[r2SCAN+rVV10] NaSnP (space group Pnma): unit cell volume (12 atoms) = 297.5 Å³
[DFT (PBEsol)] wurtzite-stannite Cu₂CdSiSe₄: conventional cell volume (16 atoms) = 352.1 Å³
[r2SCAN+U] MgFeMo₂O₈ (space group C2/m): conventional cell volume = 652.8 Å³, number of atoms in the cell = 48
[PET-OMat-S (machine-learned potential)] Hf2Zr2VN5 (space group C2/m): conventional cell volume (20 atoms) = 228.3 Å³
[r2SCAN+SOC] ZrZnGa₂ (space group P4/mmm): unit cell volume = 66.07 Å³, number of formula units Z = 1, volume per atom = 16.52 Å³
[PBE+U] Gd₂Cu₆P₅ (space group I4/mmm): unit cell volume = 405.3 Å³, number of atoms in the cell = 26
[OFR2] InBAsSb (space group P4/mmm): unit-cell volume = 81.40 Å³, number of formula units Z = 1
[DFT (PBEsol)] Nb₅MoCu₄ (space group P4/mmm): unit cell volume (Z = 1) = 149.4 Å³
[DFT (PBEsol)] Mg₂CdZn₂S₅ (space group R3m): cell volume (hexagonal axes) = 647.5 Å³, number of atoms in the cell = 30
[PET-OMAD-S (machine-learned potential)] Hg₂Cd₆S₇Se (space group P3m1): volume of the unit cell = 404.8 Å³, number of formula units Z = 1
[r2SCAN meta-GGA] AgNb₃O₈ (space group P2₁/c): unit cell volume (Z = 4) = 602.4 Å³
[PET-OMAD-S (machine-learned potential)] SnSi₇ (space group Cm): volume of the conventional unit cell = 344.9 Å³, number of atoms in the cell = 16, volume per atom = 21.56 Å³